trigonal V3MnGa2C2 in P3m1, #156 by PBEsol → magnetic moment per formula unit 1.69 μB
monoclinic YBi2SbTe6 in Pm, #6 by r2SCAN+rVV10 → magnetic moment 0.00 μB per formula unit
tetragonal TiTa5Nb4 in P4/mmm, #123 by r2SCAN → magnetic moment 0.00 μB/formula unit
monoclinic CoIr in Cm, #8 by r2SCAN → total spin moment per formula unit 2.39 μB
CsNiCl3-type CsCdBr3 by r2SCAN+rVV10 → net moment 0.00 μB per formula unit
RbFeO2 in R-3m by r2SCAN+U → magnetic moment per formula unit 0.00 μB
Fe3Ge in Fm-3m by PBEsol → net moment per formula unit 5.47 μB
orthorhombic MnFe3PtNi3 in Imm2, #44 by r2SCAN (remark: another spin order may be lower) → net moment per formula unit 15.23 μB